1. AgCuNiSnTe$_4$ (space group No. 82): r²SCAN conventional cell volume (Z = 2) 456.8 Å³, volume per atom 28.55 Å³